Computed values

## BaPb2S3 (Immm)
PET-OMat-S (machine-learned potential) results
lowest ω_opt(Γ) (< 0 if imaginary): -59.98 cm-1